First-principles data

crystal, symmetry, system, method, remark, result
C₂CaO₆Sr, No. 26, "(100) surface plane, O termination above SrCO, from the bulk band edges", HSE, -, surface electron affinity 1.3 eV
In3Ga2AsSb4, Imm2, "(100) surface, 4.4 Å film", AM05, -, surface electron affinity 3.7 eV
ordered SnSe₀.₅Te₀.₅, -, sheet, HSE12, -, electron affinity 3.4 eV
Ca6ZrSe8, Fm-3m, "(210) surface, ending in Se over Ca2ZrSe2, from the bulk band edges", r2SCAN+rVV10, -, surface electron affinity 3.5 eV
FeHoO₃, No. 62, "(100) surface plane, 2 O termination above Ho, from the bulk band edges", HSE, 4f levels left out, surface electron affinity 3.2 eV
scheelite GeO₄Zr, -, "(110) surface plane, O termination above O and ZrGe, from the bulk band edges", r²SCAN, -, surface electron affinity 3.2 eV
Sc2Ga3AlN6, Cmmm, "(010) surface, 12.8 Å film", r2SCAN+rVV10, -, surface electron affinity 3.1 eV
MoO₆Y₂, No. 136, "(110) surface plane, O termination above 2 O, from the bulk band edges", HSE, -, surface electron affinity 4.3 eV
CLiNS, No. 62, "(010) surface plane, slab thickness = 7.3 Å", PBEsol+D3(BJ), "doubtful: the cells may differ in a second way, such as a distortion that only some of them made, so their differences needn't come from the stated change", surface electron affinity 1.7 eV
chalcopyrite In₀.₅Ga₀.₅P, No. 122, "(001) surface plane, half a plane of InGa termination above 2 P, from the bulk band edges", r²SCAN, -, surface electron affinity 3.0 eV
AsCaLaSe, No. 160, "(11-20) surface plane, slab thickness = 6.4 Å", GGA-PBEsol, -, surface electron affinity 3.2 eV
Sr3AlSb3, Cmce, "(001) surface, ending in Sr over 2 Sr, from the bulk band edges", r2SCAN+rVV10, -, surface electron affinity 2.8 eV
spinel CdFe2O4, Fd-3m, "(311) surface, ending in half a plane of Fe over 2 O, from the bulk band edges", r2SCAN+U, -, surface electron affinity 3.3 eV
Cs₂F₆FeK, No. 225, "(111) surface plane, half a plane of K termination above Cs, from the bulk band edges", r2SCAN+U, -, surface electron affinity 1.4 eV
B₂InO₆Sc, No. 148, "(01-12) surface plane, half a plane of O termination above half a plane of B₂O₂, half a plane of O and ScIn, from the bulk band edges", r²SCAN, -, surface electron affinity 3.4 eV
ordered GaAs₀.₂₅P₀.₇₅, No. 215, "(110) surface plane, Ga₂AsP termination above Ga₂P₂, from the bulk band edges", r²SCAN, -, surface electron affinity 3.8 eV
CrO₅P, -, "nitrogen replacing phosphorus in a sheet, 1 out of 4", GGA-PBEsol, -, electron affinity 5.7 eV
Ag₂Al₂STe₃, No. 5, "(11-1) surface plane, AgAlTe termination above S, from the bulk band edges", HSE, -, surface electron affinity 3.6 eV
GdGeKS₄, No. 4, "(001) surface plane, K termination above S, from the bulk band edges", r2SCAN+rVV10, -, surface electron affinity 1.7 eV
SrH4N2, I41/amd, "(001) surface, 10.9 Å film", r²SCAN, -, surface electron affinity 1.5 eV
SrSc2S4, Pnma, "(001) surface, ending in S over Sr, from the bulk band edges", r²SCAN, -, surface electron affinity 4.1 eV
B₆O₁₃Zn₄, No. 217, "(110) surface plane, half a plane of Zn termination above 3 O, from the bulk band edges", HSE, -, surface electron affinity 3.2 eV
Cu₂GaInSe₄, No. 82, "(101) surface plane, Cu termination above Se and Cu, from the bulk band edges", r²SCAN, -, surface electron affinity 4.8 eV
AgBiCr₂O₈, No. 82, "(112) surface plane, O termination above O and O, from the bulk band edges", HSE, -, surface electron affinity 5.3 eV
F₅N₂Sb, No. 71, "(011) surface plane, N termination above N, from the bulk band edges", r2SCAN+rVV10, -, surface electron affinity 5.7 eV
ordered Mg₀.₇₅Cd₀.₂₅Se, No. 215, "(110) surface plane, Mg₂Se₂ termination above MgCdSe₂, from the bulk band edges", HSE, -, surface electron affinity 3.7 eV
LaAgTiO4, P4/nmm, "(100) surface, ending in LaAgTiO4 over LaAgTiO4, from the bulk band edges", r²SCAN, -, surface electron affinity 3.5 eV
S₃SnZr, No. 62, "(100) surface plane, Sn termination above S (out of ZrS), S, Zr (out of ZrS) and S, from the bulk band edges", HSE, -, surface electron affinity 3.6 eV
CrS₃Y, No. 62, "(100) surface plane, 2 S termination above Y, from the bulk band edges", HSE, -, surface electron affinity 5.0 eV
KO₄PSr, No. 62, "(101) surface plane, 2 O termination above K, from the bulk band edges", r²SCAN, -, surface electron affinity -0.3 eV
Cd₂SeTe₂Zn, No. 36, "(110) surface plane, ZnSe termination above CdTe, from the bulk band edges", HSE, -, surface electron affinity 4.0 eV
KNaNbO₅Pr, No. 129, "(101) surface plane, Na termination above 2 O, from the bulk band edges", HSE, 4f levels left out, surface electron affinity 0.4 eV